We ran r²SCAN on cubic LaScF6 (space group Fm-3m, cubic) and found that its mass-specific isochoric heat capacity at 298 K is 0.586 J/g·K.
When interstitial H (H_i) in orthorhombic CuMgVO4 (space group Cmcm, orthorhombic) (growth conditions most conducive to defect formation) is calculated with r2SCAN with HSE06 band edges, the formation energy (E_F = E_g/2) is 1.31 eV.
We ran r2SCAN+U on tetragonal Sr4ScV3O12 (space group I4/mmm, tetragonal) and found that its stiffness coefficient c11 is 335 GPa, its stiffness coefficient c12 is 103 GPa, its stiffness coefficient c13 is 103 GPa, its stiffness coefficient c33 is 307 GPa, its stiffness coefficient c44 is 107 GPa and its stiffness coefficient c66 is 109 GPa.
We ran r²SCAN on a (105) slab of tetragonal Dy2Hg3 (space group I4/mmm, tetragonal) and found that its work function φ is 3.78 eV.
We ran r²SCAN on SrGaTaO5 (space group C2/c) and found that its bulk modulus K is 119 GPa.
We ran r²SCAN on ScHf2P3 (space group Pnma) and found that its scandium 3d density of states at the Fermi energy per eV per scandium atom is 0.49, its hafnium 5d density of states at the Fermi energy per eV per hafnium atom is 0.60 and its phosphorus 3p density of states at the Fermi energy per eV per phosphorus atom is 0.11.
When the SnO2(110)/Ni(111) interface is calculated with r2SCAN+rVV10, the interface spacing is 1.56 angstrom.
We ran r²SCAN on tetragonal PuPdPt2 (space group P4/mmm, tetragonal) and found that its EFG tensor eigenvalue V_zz for Pd is -9.10 ×10²¹ V/m², its magnitude of the Pd quadrupole coupling constant is 145 MHz and its highest nuclear quadrupole resonance frequency of palladium is 43.6 MHz.